Simulation summary

With GGA-PBEsol, we obtain for trigonal CoPt2Cu2 (P-3m1) (ε_[0001] = +2.4%, uniaxial) a mean transverse normal strain of -0.559 %.